Calculated properties

tetragonal Cu2HgO4 (#141)
functional: DFT (r2SCAN)
nearest-neighbour bond length d(Cu–O): 1.83 angstrom
nearest-neighbour bond length d(Hg–O): 2.24 angstrom

Ta2O5 (Cm)
functional: DFT (r2SCAN)
nearest-neighbour bond length d(Ta–O): 1.85 angstrom

monoclinic Co3H2K2O10V2 (#12)
functional: r2SCAN+U
nearest-neighbour bond length d(O–H): 0.97 angstrom
nearest-neighbour bond length d(V–O): 1.68 angstrom
nearest-neighbour bond length d(Co–O): 2.04 angstrom
nearest-neighbour bond length d(K–O): 2.65 angstrom

monoclinic C3Cu3Mn2Sc4 (#15)
functional: DFT (r2SCAN)
nearest-neighbour bond length d(Mn–C): 1.98 angstrom
nearest-neighbour bond length d(Sc–C): 2.26 angstrom
minimum Cu–Cu interatomic distance: 2.40 angstrom

Ba3CrN4 (Pbca)
functional: DFT (r2SCAN)
nearest-neighbour bond length d(Cr–N): 1.72 angstrom
nearest-neighbour bond length d(Ba–N): 2.63 angstrom

monoclinic MoRb2Se3 (#12)
functional: r2SCAN+rVV10
nearest-neighbour bond length d(Mo–Se): 2.37 angstrom
nearest-neighbour bond length d(Rb–Se): 3.36 angstrom

hexagonal AgAl3Ta2 (#194)
functional: DFT (r2SCAN)
minimum Al–Al interatomic distance: 2.50 angstrom
nearest-neighbour bond length d(Ag–Al): 2.56 angstrom
minimum Ta–Ta interatomic distance: 2.92 angstrom

NaSrCuS2 (P2/c)
functional: DFT (r2SCAN)
nearest-neighbour bond length d(Cu–S): 2.13 angstrom
nearest-neighbour bond length d(Na–S): 2.81 angstrom
nearest-neighbour bond length d(Sr–S): 3.01 angstrom

orthorhombic AuGeSe (#29)
functional: DFT (r2SCAN)
nearest-neighbour bond length d(Ge–Se): 2.47 angstrom
nearest-neighbour bond length d(Au–Ge): 2.57 angstrom

CsFe2S3 (Cmcm)
functional: r2SCAN+rVV10
nearest-neighbour bond length d(Fe–S): 2.21 angstrom
nearest-neighbour bond length d(Cs–S): 3.58 angstrom

CaFeTa2N4 (Cmcm)
functional: DFT (r2SCAN)
nearest-neighbour bond length d(Fe–N): 1.89 angstrom
nearest-neighbour bond length d(Ta–N): 2.04 angstrom
nearest-neighbour bond length d(Ca–N): 2.34 angstrom

trigonal AlCu2O4Sc (#164)
functional: DFT (r2SCAN)
nearest-neighbour bond length d(Cu–O): 1.83 angstrom
nearest-neighbour bond length d(Al–O): 1.97 angstrom
nearest-neighbour bond length d(Sc–O): 2.06 angstrom

CaSiN2 (P21/c)
functional: DFT (r2SCAN)
nearest-neighbour bond length d(Si–N): 1.71 angstrom
nearest-neighbour bond length d(Ca–N): 2.36 angstrom

tetragonal AgLa2Y2 (#139)
functional: DFT (r2SCAN)
nearest-neighbour bond length d(Y–Ag): 3.15 angstrom
minimum La–La interatomic distance: 3.69 angstrom

LiBaUTe3 (Cmcm)
functional: r2SCAN+rVV10
nearest-neighbour bond length d(Li–Te): 2.76 angstrom
nearest-neighbour bond length d(U–Te): 3.14 angstrom
nearest-neighbour bond length d(Ba–Te): 3.47 angstrom

monoclinic F3FrH (#14)
functional: DFT (r2SCAN)
nearest-neighbour bond length d(H–F): 1.06 angstrom
minimum F–F interatomic distance: 1.51 angstrom
nearest-neighbour bond length d(Fr–F): 3.04 angstrom